Rh5PdIn6 in Cmmm by r2SCAN → nearest-neighbour bond length d(Rh–In) 2.76 Å, nearest-neighbour bond length d(Pd–In) 2.79 Å
CuSbBO5 in C2/c by r2SCAN+U → nearest-neighbour bond length d(B–O) 1.45 Å, nearest-neighbour bond length d(Cu–O) 1.91 Å, nearest-neighbour bond length d(Sb–O) 1.95 Å
La4Ag in I4/m by r2SCAN → nearest-neighbour bond length d(La–Ag) 3.26 Å
SmPdSn in Pnma by r2SCAN → nearest-neighbour bond length d(Pd–Sn) 2.70 Å, nearest-neighbour bond length d(Sm–Pd) 3.14 Å
Au8AlSn2 in C2/m by r2SCAN → nearest-neighbour bond length d(Au–Al) 2.58 Å, nearest-neighbour spacing d(Au–Au) 2.77 Å, nearest-neighbour bond length d(Au–Sn) 2.80 Å
C15H13N3O5 in P-1 by r2SCAN+rVV10 → nearest-neighbour bond length d(H–O) 0.98 Å, nearest-neighbour bond length d(C–H) 1.08 Å, nearest-neighbour bond length d(O–N) 1.22 Å, nearest-neighbour bond length d(C–N) 1.29 Å, nearest-neighbour bond length d(C–O) 1.35 Å, nearest-neighbour spacing d(C–C) 1.38 Å
MnIrCuGa in F-43m by r2SCAN → nearest-neighbour bond length d(Ir–Ga) 2.60 Å, nearest-neighbour bond length d(Mn–Cu) 2.60 Å, nearest-neighbour bond length d(Mn–Ir) 2.60 Å
huntite-type ErFe3(BO3)4 in R32 by r2SCAN+U → nearest-neighbour bond length d(B–O) 1.37 Å, nearest-neighbour bond length d(Fe–O) 1.99 Å, nearest-neighbour bond length d(Er–O) 2.32 Å
AuCu3-type YSn3 in Pm-3m by r2SCAN → nearest-neighbour bond length d(Y–Sn) 3.32 Å
YNiIr2B in P4/mmm by r2SCAN → nearest-neighbour bond length d(Ni–B) 2.03 Å, nearest-neighbour bond length d(Ir–B) 2.09 Å, nearest-neighbour bond length d(Y–Ir) 2.91 Å
AgSn2Se3 in Immm by r2SCAN → nearest-neighbour bond length d(Ag–Se) 2.88 Å, nearest-neighbour bond length d(Sn–Se) 2.88 Å
Ti6Rh7Al16 in Fm-3m by r2SCAN → nearest-neighbour bond length d(Rh–Al) 2.46 Å, nearest-neighbour bond length d(Ti–Al) 2.72 Å
Na3Ca3ReO8 in R-3m by r2SCAN → nearest-neighbour bond length d(Re–O) 1.89 Å, nearest-neighbour bond length d(Ca–O) 2.26 Å, nearest-neighbour bond length d(Na–O) 2.42 Å
CaLa2Cu2Al7 in R-3m by r2SCAN → nearest-neighbour bond length d(Cu–Al) 2.52 Å, nearest-neighbour spacing d(Al–Al) 2.77 Å, nearest-neighbour bond length d(Ca–Cu) 3.24 Å, nearest-neighbour bond length d(La–Al) 3.30 Å
TaNi5 in F-43m by r2SCAN → nearest-neighbour spacing d(Ni–Ni) 2.29 Å, nearest-neighbour bond length d(Ta–Ni) 2.70 Å
TcRh6Sn in P4/mmm by r2SCAN → nearest-neighbour spacing d(Rh–Rh) 2.66 Å, nearest-neighbour bond length d(Tc–Rh) 2.66 Å, nearest-neighbour bond length d(Rh–Sn) 2.72 Å
La3Mn4AmO12 in Pm by r2SCAN+U → nearest-neighbour bond length d(Mn–O) 1.95 Å, nearest-neighbour bond length d(Am–O) 2.35 Å, nearest-neighbour bond length d(La–O) 2.41 Å
AlPO4 in C2/c by r2SCAN → nearest-neighbour bond length d(P–O) 1.52 Å, nearest-neighbour bond length d(Al–O) 1.73 Å
CaLaAuTe3 in C2/m by r2SCAN+rVV10 → nearest-neighbour bond length d(Au–Te) 2.70 Å, nearest-neighbour bond length d(Ca–Te) 3.16 Å, nearest-neighbour bond length d(La–Te) 3.18 Å
La5Fe3In2 in I213 by r2SCAN → nearest-neighbour bond length d(Fe–In) 2.74 Å, nearest-neighbour bond length d(La–Fe) 2.91 Å
Ga2TiO5 in C2/c by r2SCAN → nearest-neighbour bond length d(Ga–O) 1.86 Å, nearest-neighbour bond length d(Ti–O) 1.93 Å
LiMoO2 in C2/m by r2SCAN+U → nearest-neighbour bond length d(Mo–O) 2.14 Å, nearest-neighbour bond length d(Li–O) 2.15 Å
ScZr2Fe in Pnma by r2SCAN → nearest-neighbour bond length d(Sc–Fe) 2.55 Å, nearest-neighbour bond length d(Zr–Fe) 2.55 Å
Ca3In2Bi4 in Pnnm by r2SCAN+rVV10 → nearest-neighbour bond length d(In–Bi) 2.92 Å, nearest-neighbour bond length d(Ca–Bi) 3.17 Å
Ca4GeSe5 in I4 by r2SCAN+rVV10 → nearest-neighbour bond length d(Ge–Se) 2.55 Å, nearest-neighbour bond length d(Ca–Se) 2.93 Å
Mn2FePd5 in I4/mmm by r2SCAN → nearest-neighbour bond length d(Fe–Pd) 2.71 Å, nearest-neighbour bond length d(Mn–Pd) 2.71 Å, nearest-neighbour spacing d(Pd–Pd) 2.71 Å
Ca4InGe4 in C2/c by r2SCAN → nearest-neighbour spacing d(Ge–Ge) 2.51 Å, nearest-neighbour bond length d(In–Ge) 2.82 Å, nearest-neighbour bond length d(Ca–Ge) 3.08 Å
EuPdSn in Pnma by r2SCAN → nearest-neighbour bond length d(Pd–Sn) 2.74 Å, nearest-neighbour bond length d(Eu–Pd) 3.09 Å
BaPrMn2O5 in P4/mmm by r2SCAN+U → nearest-neighbour bond length d(Mn–O) 2.01 Å, nearest-neighbour bond length d(Pr–O) 2.51 Å, nearest-neighbour bond length d(Ba–O) 2.82 Å
Ra3CdGe2O8 in P-3m1 by r2SCAN → nearest-neighbour bond length d(Ge–O) 1.72 Å, nearest-neighbour bond length d(Cd–O) 2.30 Å, nearest-neighbour bond length d(Ra–O) 2.55 Å
Pt3In2Ge in Cmcm by r2SCAN → nearest-neighbour bond length d(Pt–Ge) 2.53 Å, nearest-neighbour bond length d(Pt–In) 2.78 Å
Y2CrIr3 in R-3m by r2SCAN → nearest-neighbour bond length d(Cr–Ir) 2.58 Å, nearest-neighbour bond length d(Y–Ir) 2.98 Å